Compound  Space group  Method  Bulk modulus K [GPa]
Ba2P  P-3m1  r²SCAN+rVV10  14